Calculated properties

r2SCAN+rVV10 run on triclinic C14H18F2N6O6 (No. 2) finished: H–N nearest-neighbor distance = 1.01 Å, H–O nearest-neighbor distance = 1.01 Å, C–H nearest-neighbor distance = 1.08 Å, C–O nearest-neighbor distance = 1.22 Å, C–N nearest-neighbor distance = 1.32 Å, closest C–C contact distance = 1.35 Å
r²SCAN run on rhombohedral B2 O6 Sr1 Th1 (No. 148) finished: B–O nearest-neighbor distance = 1.38 Å, Th–O nearest-neighbor distance = 2.33 Å, Sr–O nearest-neighbor distance = 2.55 Å
r²SCAN run on Cu2SiS3 (Cmc21), +2% uniaxial strain along [100] finished: E_strained − E_unstrained = 2.324 meV/atom, stress along the uniaxial loading direction (positive for tension) = 2.140 GPa
r²SCAN run on hexagonal Al5 W1(11-21) slab (No. 182) finished: surface energy γ = 1.8 J/m^2